Simulation summary

Rb2I3BrF2 (space group I4mm, #107); PET-MAD-S 1.6+D3(BJ) (machine-learned potential); atomic volume 33.2 Å³ per atom